Simulation summary

* NbVS₅ [P2₁/m, no. 11]: r²SCAN+rVV10 cell volume per atom 18.9 Å³/atom
* La₂Ir₂Ni [C2/m, no. 12]: r²SCAN cell volume per atom 21.0 Å³/atom
* ZrGeTe3Se [Cmc21]: r²SCAN+rVV10 cell volume per atom 29.2 Å³/atom
* Be₄IrAl [F4̄3m, no. 216]: SevenNet-0+D3(BJ) (machine-learned potential) cell volume per atom 9.3 Å³/atom
* CaAgSI [R-3m]: DFT-LDA cell volume per atom 25.6 Å³/atom
* TiNbCN [P4mm]: r²SCAN cell volume per atom 10.5 Å³/atom
* NiPdIrO₆ [P3̄1c, no. 163]: r²SCAN+U cell volume per atom 10.6 Å³/atom
* Ho₄RhTl [F4̄3m, no. 216]: r²SCAN cell volume per atom 25.8 Å³/atom
* C₁₃H₉Cl₂N₅OS₂ [P1̄, no. 2]: r²SCAN+rVV10 cell volume per atom 11.8 Å³/atom
* LaMg2Cu2 [I4/mmm]: r²SCAN cell volume per atom 21.1 Å³/atom
* Ta4Nb4NiPd3 [I4mm]: rMS-RPBEl cell volume per atom 16.5 Å³/atom
* VMo2Se2S4 [P3m1]: r²SCAN+rVV10 cell volume per atom 19.3 Å³/atom